DFT results

- rhombohedral Ga4PN3 in #160: PBEsol unit-cell volume (hexagonal axes) 319.1 Å³, number of atoms in the cell 24, volume per atom 13.29 Å³
- hexagonal Al7Mg in #187: MEAM (force field) unit-cell volume 139.3 Å³, number of formula units Z 1
- tetragonal SnSi2 in #139: GFN1-xTB (tight binding) unit-cell volume 100.4 Å³, number of formula units Z 2, volume per atom 16.74 Å³
- C14 Fe2Nb: SevenNet-0 (machine-learned potential) unit-cell volume (Z = 4) 156.3 Å³
- cubic VW in #227: MS-B86bl unit-cell volume 232.9 Å³, number of atoms in the cell 16
- rhombohedral KBO2 in #167: r2SCAN0 unit-cell volume (hexagonal axes, Z = 18) 1009 Å³, volume per atom 14.01 Å³
- hexagonal LiO in #189: PBEsol unit-cell volume (12 atoms) 99.73 Å³
- Cd5SSe4 in R3m: Stillinger-Weber (force field) unit-cell volume (hexagonal axes) 812.6 Å³, number of atoms in the cell 30, volume per atom 27.09 Å³
- trigonal Al2NAs in #156: LDA unit-cell volume 62.05 Å³, number of formula units Z 1
- monoclinic Ga2Zn2Au3 in #12: r2SCAN unit-cell volume 241.4 Å³, number of atoms in the cell 14
- LiCd2AuS4 in Cmmm: r2SCAN unit-cell volume 318.2 Å³, number of atoms in the cell 16
- B2 CuSc in #221: PBEsol unit-cell volume 33.16 Å³, number of atoms in the cell 2, volume per atom 16.58 Å³
- GeSc4STe6 in P-3m1: rev-vdW-DF2 unit-cell volume 331.7 Å³, number of atoms in the cell 12
- monoclinic Si6CSn5 in #5: SevenNet-0 (machine-learned potential) unit-cell volume 565.7 Å³, number of formula units Z 2
- orthorhombic Zn3Hg2CdSe6 in #25: PBEsol unit-cell volume (Z = 1) 304.9 Å³
- melilite-type BeCa2Si2O7: r2SCAN unit-cell volume 273.8 Å³, number of atoms in the cell 24